Calculations on Al2Ca3O6 (R-3) with DFT-r2SCAN yield a cell volume (hexagonal axes, 198 atoms) of 2697 Å³ and a volume per atom of 13.62 Å³. Calculations on wurtzite AlN (P63mc) with MEAM (force field) yield a cell volume of 41.76 Å³ and a number of formula units Z of 2.